Calculated properties

Crystal	Symmetry	Theory	Remark	Result
triclinic Fe3V2O8	No. 1	r²SCAN+U	-	magnetic moment 12.00 μB/formula unit
trigonal CuNi3Te8	No. 164	LDA	-	total spin moment per formula unit 0.00 μB
trigonal Y2PdTe2	No. 164	r²SCAN+rVV10	-	net moment 0.00 μB/formula unit
Fe4AlSi3	R3	PBEsol	the magnetic order is undecided	total spin moment 0.68 μB/formula unit
orthorhombic SiP2	No. 35	r²SCAN+rVV10	-	net magnetic moment 0.00 μB/formula unit
tetragonal Cu2AlBSe4	No. 82	r²SCAN+rVV10	-	total magnetic moment 0.00 μB per formula unit
tetragonal CeCuOS	No. 129	HSE06	-	total magnetic moment 1.0 μB per formula unit
cubic Y3Rh4Si4	No. 217	r2SCAN	-	magnetic moment 0.00 μB/formula unit